compound	symmetry	system	lab value	theory	remark	result
zinc molybdenum oxide (ZnMo2O5)	P3m1, no. 156	-	-	r2SCAN	the magnetic order is undecided	largest atomic magnetic moment 1.03 μB
CuAl2-type AgIn2	-	(1 1 0) surface, terminated by half a plane of In, with In beneath	-	r2SCAN	-	E_surf 0.57 J/m^2
In0.5Ga0.5P/In0.9375Ga0.0625P heterojunction on GaAs(001)	-	-	-	HSE06 + SOC	-	band offset CBM(second layer) − CBM(first layer) -0.327 eV; band offset VBM(first layer) − VBM(second layer) -0.159 eV; computed bandgap of the first layer 1.94 eV; computed bandgap of the second layer 1.45 eV
Mg-Pd-Ga-Al compound MgPd4Ga2Al	R-3m, no. 166	-	-	r2SCAN	-	bulk modulus 143 GPa
Co6Zn3Si2Ge	Cmmm	+1% biaxial strain in the (001) plane	-	SevenNet-0 (machine-learned potential)	-	lowest q = 0 optical phonon frequency ν_opt (minus sign if imaginary) 71.61 cm⁻¹
Ag2S2O7	P-1, no. 2	conduction electrons	-	HSE06 + SOC	-	Seebeck coefficient (1e+18 cm⁻³ doping, 600 K) -496 μV/K; Seebeck coefficient (1e+19 cm⁻³ doping, 600 K) -300 μV/K; Seebeck coefficient (1e+20 cm⁻³ doping, 600 K) -126 μV/K
tetragonal SiS2	-	sulfur-on-silicon antisite	-	r²SCAN with HSE06 band edges	-	emission bandwidth at 300 K for hole capture by a center of charge -1 0.52 eV
zirconium aluminum boride (ZrAl2B6)	P6/mmm, no. 191	-	-	r2SCAN	-	plasma frequency 5.49 eV; √⟨v_F²⟩ 8.30 ×10⁵ m/s; resistivity–mean free path product (ρλ) 14.3 ×10⁻¹⁶ Ω m²; ħω_p,min 4.59 eV; plasma frequency along the direction where it is highest 6.95 eV; ρ × λ (best axis) 9.12 ×10⁻¹⁶ Ω m²
rhombohedral KIO3	-	-	-	r2SCAN	-	Froehlich coupling parameter of the electron polaron 2.96; conduction-band polaron binding energy 99 meV; polaron-renormalized electron effective mass 0.97 mₑ; Fröhlich coupling constant α for holes 3.58; hole polaron binding energy 121 meV; polaron-renormalized hole effective mass 1.7 mₑ
Ca-Mg-Ga compound CaMg2Ga4	C2/c, no. 15	-	-	r2SCAN	-	DOS(EF) 0.32 per eV per atom
Ca2Pd6Ga	C2/m	(001) surface, 5.9 Å film	-	r²SCAN+D3(BJ)-ATM	-	E_surf 1.18 J/m^2
YTaO4	P-4m2	-	YTaO4 (phase not stated): optical gap = 5.0 eV (luminescence excitation spectrum)	GW (G0W0@PBE)	-	computed band-gap energy 3.69 eV
Ba2V3F12	P-1	-	-	r²SCAN+U	-	NV (300 K) 1.5e+21 per cm³; energy separation to the next valence band of the same spin 0.69 eV
tantalum copper boride (Ta4CuB)	P4/mcc, no. 124	-	-	r2SCAN	-	imaginary part of the interband dielectric function at 0.5 eV 68; imaginary part of the interband dielectric function at 0.75 eV 50; imaginary part of the interband dielectric function at 1 eV 45; imaginary part of the interband dielectric function at 1.25 eV 38; imaginary part of the interband dielectric function at 1.5 eV 28; imaginary part of the interband dielectric function at 2 eV 24
Ni-Cu-Zn compound NiCuZn	C2/c, no. 15	-	-	r2SCAN	-	nickel 3d occupation number per atom 9.0; centre of gravity of the occupied Ni 3d states with respect to the Fermi energy -1.52 eV; copper 3d occupation number per atom 9.8; centre of gravity of the occupied Cu 3d states with respect to the Fermi energy -3.17 eV; zinc 3d occupation number per atom 10; centre of gravity of the occupied Zn 3d states with respect to the Fermi energy -7.54 eV
Mg-Zr-Rh compound MgZrRh	Pnma, no. 62	-	-	r2SCAN	-	DOS(EF) 0.59 per eV per atom
Ag2PbBr4	C2/m	(110) surface, 4.2 Å film	-	PET-MAD-S 1.6 (machine-learned potential)	-	E_surf 0.24 J/m^2
ordered Ge0.4375Si0.5625	Pm, no. 6	hydrogen at an interstitial site, in the growth that favours it most	-	r²SCAN with HSE06 band edges	-	defect formation energy with EF halfway between the VBM and CBM 2.23 eV
calcium ruthenium silicide (CaRuSi)	P4/nmm, no. 129	-	-	r2SCAN	-	imaginary part of the interband dielectric function at 0.5 eV 2.2; imaginary part of the interband dielectric function at 0.75 eV 13; imaginary part of the interband dielectric function at 1 eV 42; imaginary part of the interband dielectric function at 1.25 eV 26; imaginary part of the interband dielectric function at 1.5 eV 17; imaginary part of the interband dielectric function at 2 eV 12
TiV3N4	Pm-3m	-	-	r2SCAN	-	logarithmic volume derivative of the magnetic moment 1.09; bulk modulus B 280 GPa
Ca-Pd-In compound CaPd2In4	Pnma, no. 62	-	-	r2SCAN	-	⟨V_Bader⟩(Ca) 14.4 Å³; ⟨V_Bader⟩(Pd) 23.2 Å³; ⟨V_Bader⟩(In) 22.8 Å³
Zr3Ti3CoSe2	P-62m	-	-	vdW-DF2	-	D(E) averaged from about 0.2 eV below to about 0.2 eV above EF 0.842 states/eV per atom
NaBaB5O9	P21/c, no. 14	-	-	r2SCAN	-	first-neighbor distance r(B–O) 1.33 Å; first-neighbor distance r(Na–O) 2.45 Å; first-neighbor distance r(Ba–O) 2.63 Å
10H-SiC	P3m1, no. 156	-	-	r2SCAN	signs depend on the cell's orientation	linear electrooptic coefficient r51 (electronic only) 0.52 pm/V; linear electrooptic coefficient r13 (electronic only) 0.54 pm/V; linear electrooptic coefficient r22 (electronic only) 0.00 pm/V
tantalum hemicarbide (01-11) deposited on aluminum antimonide (110)	-	-	-	r²SCAN+rVV10	this method failed a lab check: work of separation	interfacial work of separation 1.90 J/m^2
SnGe4	I41/a	(211) surface	-	r²SCAN+rVV10	-	E_surf 1.15 J/m^2
interfacial C_Ge or C_Si defect in the Si0.5Ge0.5/Si(110) heterostructure	-	1.19×10¹⁴ per cm²	-	r2SCAN	the alloy is an ordered stand-in	interfacial segregation energy (Si bulk reference) -0.09 eV; interface segregation energy with respect to a bulk-like site in Si0.5Ge0.5 -0.14 eV; partitioning energy (bulk Si0.5Ge0.5 minus bulk Si) 0.06 eV; band offset shift (Si0.5Ge0.5 − Si) 0.00 eV
CaNiGe2	Immm	-	-	r2SCAN	-	Ca 3d partial density of states at the Fermi level per eV per Ca atom 0.27; Ni 3d partial density of states at the Fermi level per eV per Ni atom 0.35; Ge 4s partial density of states at the Fermi level per eV per Ge atom 0.029; Ge 4p partial density of states at the Fermi level per eV per Ge atom 0.29
Cs2Mn(SO4)2·6H2O	P21/c, no. 14	-	density = 2.763 g/cm³ (Tutton salt, X-ray density)	r²SCAN+U	-	ΔE_hull 0.0 meV per atom; D_calc 2.78 g/cm^3
yttrium aluminum oxide (Y3AlO6)	Cmc21, no. 36	-	-	r2SCAN	-	modulus of rigidity (G) 71.0 GPa; tensile modulus 184 GPa; Poisson's ratio σ 0.30; D_calc 4.96 g/cm^3; bulk modulus B 151 GPa; AU 0.33
V-Ru-Zn compound VRu2Zn	Cmcm, no. 63	-	-	r2SCAN	-	V 3d partial density of states at the Fermi level per eV per V atom 0.45; Ru 4d partial density of states at the Fermi level per eV per Ru atom 0.90; Zn 3d partial density of states at the Fermi level per eV per Zn atom 0.045
chalcopyrite In0.5Ga0.5As	-	carbon replacing arsenic	-	r²SCAN+rVV10 with HSE06 band edges	-	charge-state transition level (0/-) referenced to the VBM 0.02 eV; charge-state transition level (0/-) under the CBM 0.84 eV